Computed values

Q: What does r²SCAN+U give for CaV2O4 [P21/c, #14]?
A: The convex hull distance ΔE_hull is 0.0 meV atom⁻¹ and the mass per unit volume is 4.61 g/cc.

Q: What does PBEsol+DMFT give for Ru substituting for Fe (site 1 of 4) in Mn3Fe4 [R3m] (6.25% Ru) (remark: not the ground state)?
A: The maximum long-time d-shell magnetic moment in the paramagnetic phase is 3.394 Bohr magnetons and the maximum short-time (τ = 0) d-shell moment is 3.596 Bohr magnetons.

Task: estimate the vdW-DF3-opt2 result for niobium oxide diiodide [C2, #5].
Answer: atomic volume 27 Å³ per atom

Task: estimate the r²SCAN + SOC result for NaLiTeF6 [P42nm, #102].
Answer: SOC-induced valence-band spin splitting 1 meV, magnitude of the conduction-band spin splitting 12 meV and spin-splitting coefficient αCB 0.06 eV Å

Q: What does HSE06+D3(BJ) give for Sb4Te3 [R-3m, #166] (at 1.5 GPa)?
A: The computed bandgap energy is 0.0 eV.

Q: What does r²SCAN give for CdZn2S2Se [Imm2, #44]?
A: The highest Gamma-point phonon wavenumber of the calculated cell is 312.5 cm⁻¹.

Task: estimate the HSE result for Re substituting for Nb in AlB2-type NbB2 [P6/mmm] (1 in 8) (remark: doubtful: it includes the strain energy of another functional's geometry).
Answer: substitution energy 3.1 eV

Q: What does HSE give for Rb2SnAs2S6 [P-3, #147]?
A: The computed bandgap energy is 1.7 eV.

Q: What does r²SCAN+U give for Tl3Cu2CrF9 [C2/m]?
A: The N(EF) is 0.082 per eV per atom.

Q: What does r²SCAN give for the (210) surface of rock-salt barium monoxide (terminated by a half-occupied layer of BaO, with BaO beneath)?
A: The surface energy σ is 0.6 J/m2.

Task: estimate the r²SCAN result for Ti2Cu3 [P4/nmm].
Answer: net magnetic moment μ 0.1 Bohr magnetons per atom

Q: What does r²SCAN give for Nb5W4Fe [P4/mmm, #123]?
A: The net magnetic moment μ is 0.0 Bohr magnetons per atom.

Q: What does r²SCAN give for Pd2TaIn [P4/mmm, #123]?
A: The magnitude of the Ta quadrupole coupling constant is 128 MHz, the highest NQR transition frequency for Ta is 27.4 MHz, the In-site Vzz is -2.16 ×10²¹ V/m², the EFG asymmetry (In) is 0.00, the magnitude of the In quadrupole coupling constant is 40.3 MHz and the highest NQR transition frequency for In is 6.71 MHz.

Task: estimate the r²SCAN+rVV10 result for Cs2TcI4Br2 [C2/m].
Answer: nearest-neighbour Tc–Br distance 2.51 angstrom, nearest-neighbour Tc–I distance 2.75 angstrom and nearest-neighbour Cs–Br distance 3.65 angstrom

Q: What does r²SCAN+rVV10 give for silicon phosphide [C2/m, #12]?
A: The single-crystal elastic constant C44 is 33.1 GPa, the single-crystal elastic constant C55 is 24.1 GPa, the single-crystal elastic constant C66 is 26.3 GPa, the single-crystal elastic constant C15 is 14.2 GPa, the single-crystal elastic constant C25 is 8.8 GPa and the single-crystal elastic constant C35 is 28.9 GPa.

Q: What does r²SCAN give for CaY2MgO [P4/mmm, #123]?
A: The formation energy per atom is -1.2 eV atom⁻¹.